First-principles data

* Rh₂AlGe₂ (space group No. 156): r2SCAN+rVV10 net magnetic moment 0.0 μB per atom
* BeReN₃ (space group No. 12): r²SCAN net magnetic moment 0.0 μB per atom
* MnNb₄C₂S₄ (space group No. 10): r²SCAN net magnetic moment 0.0 μB per atom
* PrCu4Ag (space group F-43m): r²SCAN (remark: 4f moments left out) net magnetic moment 0.0 μB per atom
* Mn2FeGa3 (space group P4/mmm): LDA (VWN) net magnetic moment 0.3 μB per atom
* Sr₈MnFe₇O₂₄ (space group No. 221): r2SCAN+U net magnetic moment 0.8 μB per atom
* Rb₄CaBiI₃ (space group No. 129): r2SCAN+rVV10 net magnetic moment 0.0 μB per atom
* β″-MgAl₃: r²SCAN net magnetic moment 0.0 μB per atom